First-principles data

formula & space group & theory & result & experimental value \\
\hline
Pd$_8$AuAl$_2$ & C2/m, #12 & r2SCAN & distance to the convex hull 0.0 meV atom⁻¹; energy of cohesion 4.45 eV atom⁻¹; density of states at the Fermi level 0.42 per eV per atom; unenhanced Sommerfeld coefficient γ 10.8 mJ/(mol K²); ρ$_{calc}$ 11.18 g/cc; spin-orbit-corrected formation energy per atom -0.501 eV atom⁻¹ & - \\
LaAuN & P4/nmm, #129 & r2SCAN & distance to the convex hull 36 meV atom⁻¹; energy of cohesion 5.06 eV atom⁻¹; density of states at the Fermi level 0.27 per eV per atom; unenhanced Sommerfeld coefficient γ 1.89 mJ/(mol K²); ρ$_{calc}$ 10.54 g/cc; spin-orbit-corrected formation energy per atom -1.012 eV atom⁻¹ & - \\
SrScIn2 & P4/mmm & r2SCAN & distance to the convex hull 197 meV atom⁻¹; energy of cohesion 3.02 eV atom⁻¹; density of states at the Fermi level 0.38 per eV per atom; unenhanced Sommerfeld coefficient γ 3.56 mJ/(mol K²); ρ$_{calc}$ 5.54 g/cc & - \\
Sc$_2$IrZn & P4/mmm, #123 & r2SCAN & distance to the convex hull 7 meV atom⁻¹; energy of cohesion 4.94 eV atom⁻¹; density of states at the Fermi level 0.39 per eV per atom; unenhanced Sommerfeld coefficient γ 3.68 mJ/(mol K²); ρ$_{calc}$ 8.26 g/cc; spin-orbit-corrected formation energy per atom -0.773 eV atom⁻¹ & - \\
MnCoAlSi & Pmmm, #47 & r2SCAN & distance to the convex hull 105 meV atom⁻¹; energy of cohesion 4.40 eV atom⁻¹; density of states at the Fermi level 0.34 per eV per atom; unenhanced Sommerfeld coefficient γ 3.20 mJ/(mol K²); ρ$_{calc}$ 6.31 g/cc & - \\
InZrSeS & R3m & r2SCAN & distance to the convex hull 80 meV atom⁻¹; energy of cohesion 4.60 eV atom⁻¹; density of states at the Fermi level 0.51 per eV per atom; unenhanced Sommerfeld coefficient γ 4.80 mJ/(mol K²); ρ$_{calc}$ 5.33 g/cc & - \\
ScZn$_{11}$Al & C2/m, #12 & r2SCAN & distance to the convex hull 11 meV atom⁻¹; energy of cohesion 1.98 eV atom⁻¹; density of states at the Fermi level 0.23 per eV per atom; unenhanced Sommerfeld coefficient γ 7.0 mJ/(mol K²); ρ$_{calc}$ 6.79 g/cc & - \\
LaAtBr & Cmcm, #63 & r²SCAN+rVV10 & distance to the convex hull 32 meV atom⁻¹; density of states at the Fermi level 0.34 per eV per atom; unenhanced Sommerfeld coefficient γ 2.40 mJ/(mol K²); ρ$_{calc}$ 6.69 g/cc; spin-orbit-corrected formation energy per atom -1.636 eV atom⁻¹ & - \\
V$_4$Mo$_2$Al$_3$ & C2/m, #12 & r2SCAN & distance to the convex hull 88 meV atom⁻¹; energy of cohesion 4.73 eV atom⁻¹; density of states at the Fermi level 0.76 per eV per atom; unenhanced Sommerfeld coefficient γ 16.11 mJ/(mol K²); ρ$_{calc}$ 6.06 g/cc & - \\
FeSi3 & P21/m & r2SCAN & distance to the convex hull 127 meV atom⁻¹; energy of cohesion 4.75 eV atom⁻¹; density of states at the Fermi level 0.13 per eV per atom; unenhanced Sommerfeld coefficient γ 1.24 mJ/(mol K²); ρ$_{calc}$ 4.27 g/cc & - \\
Ni$_4$Ir & I4/m, #87 & r2SCAN & distance to the convex hull 13 meV atom⁻¹; energy of cohesion 5.14 eV atom⁻¹; density of states at the Fermi level 1.25 per eV per atom; unenhanced Sommerfeld coefficient γ 14.70 mJ/(mol K²); ρ$_{calc}$ 12.43 g/cc; spin-orbit-corrected formation energy per atom 0.000 eV atom⁻¹ & - \\
WMnFeAl & F-43m & r2SCAN & distance to the convex hull 88 meV atom⁻¹; energy of cohesion 4.95 eV atom⁻¹; density of states at the Fermi level 0.09 per eV per atom; unenhanced Sommerfeld coefficient γ 0.80 mJ/(mol K²); ρ$_{calc}$ 10.85 g/cc; spin-orbit-corrected formation energy per atom -0.080 eV atom⁻¹ & - \\
Ti4VMn & C2/m & r2SCAN & distance to the convex hull 89 meV atom⁻¹; energy of cohesion 4.42 eV atom⁻¹; density of states at the Fermi level 1.17 per eV per atom; unenhanced Sommerfeld coefficient γ 16.62 mJ/(mol K²); ρ$_{calc}$ 5.12 g/cc & - \\
SrRh$_2$Si & P6$_3$/mmc, #194 & r2SCAN & distance to the convex hull 10 meV atom⁻¹; energy of cohesion 5.11 eV atom⁻¹; density of states at the Fermi level 0.44 per eV per atom; unenhanced Sommerfeld coefficient γ 4.16 mJ/(mol K²); ρ$_{calc}$ 7.51 g/cc & - \\
Ba2NiIr3Sn4 & P-4m2 & r2SCAN & distance to the convex hull 55 meV atom⁻¹; energy of cohesion 4.75 eV atom⁻¹; density of states at the Fermi level 0.74 per eV per atom; unenhanced Sommerfeld coefficient γ 17.3 mJ/(mol K²); ρ$_{calc}$ 9.91 g/cc; spin-orbit-corrected formation energy per atom -0.428 eV atom⁻¹ & - \\
ThCu$_4$Si$_3$ & P4/mmm, #123 & r2SCAN & distance to the convex hull 24 meV atom⁻¹; energy of cohesion 4.82 eV atom⁻¹; density of states at the Fermi level 0.25 per eV per atom; unenhanced Sommerfeld coefficient γ 4.80 mJ/(mol K²); ρ$_{calc}$ 7.64 g/cc; spin-orbit-corrected formation energy per atom -0.379 eV atom⁻¹ & - \\
Ti5NbGa3 & P63/mcm & r2SCAN & distance to the convex hull 0.0 meV atom⁻¹; energy of cohesion 4.73 eV atom⁻¹; density of states at the Fermi level 0.48 per eV per atom; unenhanced Sommerfeld coefficient γ 10.17 mJ/(mol K²); ρ$_{calc}$ 6.19 g/cc & - \\
PrSi & Pnma, #62 & r2SCAN & distance to the convex hull 0.0 meV atom⁻¹; density of states at the Fermi level 0.65 per eV per atom; unenhanced Sommerfeld coefficient γ 3.08 mJ/(mol K²); ρ$_{calc}$ 5.66 g/cc & density = 5.84 g/cm³ (FeB type, X-ray density) \\
Ce$_2$Ir$_3$Si$_5$ & Ibam, #72 & r2SCAN & distance to the convex hull 0.0 meV atom⁻¹; energy of cohesion 6.30 eV atom⁻¹; density of states at the Fermi level 0.57 per eV per atom; unenhanced Sommerfeld coefficient γ 13.4 mJ/(mol K²); ρ$_{calc}$ 9.73 g/cc; spin-orbit-corrected formation energy per atom -1.033 eV atom⁻¹ & - \\
BaIn$_7$ & P4/mmm, #123 & r2SCAN & distance to the convex hull 0.0 meV atom⁻¹; energy of cohesion 2.68 eV atom⁻¹; density of states at the Fermi level 0.31 per eV per atom; unenhanced Sommerfeld coefficient γ 5.92 mJ/(mol K²); ρ$_{calc}$ 6.56 g/cc & - \\
Ac$_3$Al$_4$Si$_6$ & P-3m1, #164 & r2SCAN & distance to the convex hull 1 meV atom⁻¹; energy of cohesion 4.53 eV atom⁻¹; density of states at the Fermi level 0.32 per eV per atom; unenhanced Sommerfeld coefficient γ 9.9 mJ/(mol K²); ρ$_{calc}$ 5.28 g/cc; spin-orbit-corrected formation energy per atom -0.456 eV atom⁻¹ & - \\
D022-MgAl3 & I4/mmm & r2SCAN & distance to the convex hull 28 meV atom⁻¹; energy of cohesion 3.10 eV atom⁻¹; density of states at the Fermi level 0.36 per eV per atom; unenhanced Sommerfeld coefficient γ 3.40 mJ/(mol K²); ρ$_{calc}$ 2.52 g/cc & - \\
Co$_2$SnAs & P2$_1$/c, #14 & r2SCAN & distance to the convex hull 27 meV atom⁻¹; energy of cohesion 3.97 eV atom⁻¹; density of states at the Fermi level 0.10 per eV per atom; unenhanced Sommerfeld coefficient γ 0.92 mJ/(mol K²); ρ$_{calc}$ 8.85 g/cc; spin-orbit-corrected formation energy per atom -0.076 eV atom⁻¹ & - \\
Ta4GeC2S & P-6m2 & r2SCAN & distance to the convex hull 71 meV atom⁻¹; energy of cohesion 7.40 eV atom⁻¹; density of states at the Fermi level 0.38 per eV per atom; unenhanced Sommerfeld coefficient γ 7.20 mJ/(mol K²); ρ$_{calc}$ 12.75 g/cc; spin-orbit-corrected formation energy per atom -0.664 eV atom⁻¹ & - \\